First-principles data

Within PW91, MoTaW2 (P4/mmm) is found to have a unit cell volume of 65.82 Å³, a number of formula units Z of 1 and a volume per atom of 16.46 Å³.
Within r²SCAN+rVV10, C₆H₂Cl₄ (P2₁/c, #14) is found to have a conventional cell volume of 732.0 Å³, a number of formula units Z of 4 and a volume per atom of 15.25 Å³.
Within DFT-r2SCAN, NaCs₂AsCl₆ (Fm3̄m, #225) is found to have a unit-cell volume of 1168 Å³ and a number of formula units Z of 4.
AuCu3-type YSn3 (Pm-3m) was studied in DFT-PBE, where its unit cell volume (4 atoms) equals 105.4 Å³.
Cu₂PtFe (I4̄m2, #119) was studied in DFT-r2SCAN, where its volume of the unit cell (8 atoms) equals 102.3 Å³.
Within DFT-r2SCAN, ordered PbS₀.₆Te₀.₄ (I4̄m2, #119) is found to have a conventional cell volume of 721.1 Å³ and a number of atoms in the cell of 20.
HfYN₂ (R3̄m, #166) was studied in r²SCAN+SOC, where its volume of the conventional unit cell (hexagonal axes) equals 154.4 Å³, its number of formula units Z equals 3 and its volume per atom equals 12.86 Å³.
Hg₅SSe₂Te₂ (Imm2, #44) was studied in DFT-r2SCAN, where its cell volume equals 624.3 Å³ and its number of formula units Z equals 2.